Computed values

Compound	Symmetry	Functional	Result
tetragonal tantalum phosphide	I4₁md	r²SCAN	cell volume V 126.4 Å³; number of atoms in the cell 8
monoclinic Sb₂As₂Se₅I₂	C2	r²SCAN+rVV10	cell volume V 678.7 Å³; number of atoms in the cell 22; volume per atom 30.85 Å³
Sr2ZrPbO6	Fm-3m	r²SCAN	cell volume V 587.6 Å³; number of atoms in the cell 40; volume per atom 14.69 Å³
cubic Rb₂NaRhF₆	Fm3̄m	r²SCAN+rVV10	cell volume V (Z = 4) 594.0 Å³
perovskite manganese titanate	-	r²SCAN+U	cell volume V (20 atoms) 207.2 Å³
tetragonal Cd₄HgSe₅	I4̄	Stillinger-Weber (force field)	cell volume V 555.5 Å³; number of formula units Z 2; volume per atom 27.77 Å³
Al2Te3	I41md	r²SCAN	cell volume V 716.7 Å³; number of formula units Z 4
cubic LiPt₂Cd	Fm3̄m	r²SCAN	cell volume V (Z = 4) 246.1 Å³
CsYTeSe	R3m	GGA-PBEsol	cell volume V (hexagonal axes, 12 atoms) 413.0 Å³; volume per atom 34.41 Å³
orthorhombic Fr₄BiAsN₄	Fmm2	GGA-PBEsol	cell volume V 1377 Å³; number of formula units Z 4
orthorhombic Ba₂CuF₆	Cmce	PBE0	cell volume V 556.9 Å³; number of atoms in the cell 36; volume per atom 15.47 Å³
Ba3HfTi2O9	P4/mmm	r²SCAN	cell volume V (Z = 1) 200.4 Å³
trigonal Hf₂Nb₂CN₃	P3̄m1	HSE06	cell volume V 89.60 Å³; number of formula units Z 1
tetragonal YCuZnAl₂	I4mm	r²SCAN	cell volume V (Z = 2) 176.0 Å³; volume per atom 17.60 Å³
TaTi3C4	Pm-3m	r²SCAN+SOC	cell volume V (Z = 1) 83.16 Å³
In	Im-3m	LDA	cell volume V 48.97 Å³; number of atoms in the cell 2
GaBr	C2/m	LDA	cell volume V (8 atoms) 238.3 Å³
cubic niobium dioxide	Pa3̄	SevenNet-l3i5 (machine-learned potential)	cell volume V 134.3 Å³; number of atoms in the cell 12
triclinic K₃CrOF₅	P1̄	r²SCAN+U	cell volume V 326.2 Å³; number of atoms in the cell 20
trigonal Ni₂In₃	P3̄m1	LDA	cell volume V (Z = 1) 84.39 Å³; volume per atom 16.88 Å³
rhombohedral CuGaSbI	R3m	GGA-PBE	cell volume V (hexagonal axes, Z = 3) 356.2 Å³
CdCl2-type nickel chloride	-	LDA	cell volume V (hexagonal axes) 154.2 Å³; number of formula units Z 3
tetragonal LiNi₈	I4/mmm	r²SCAN	cell volume V 189.5 Å³; number of atoms in the cell 18
monoclinic HfTa₄C₃N	Cm	SG4	cell volume V (18 atoms) 217.8 Å³